Simulation summary

DFT-LDA gives cadmium aluminum selenide (CdAl2Se4) in I-42m a unit-cell volume (Z = 2) of 344.3 Å³.
r2SCAN meta-GGA predicts that CsIrH3 in P63/mmc has a unit-cell volume of 176.7 Å³ and a number of atoms in the cell of 10.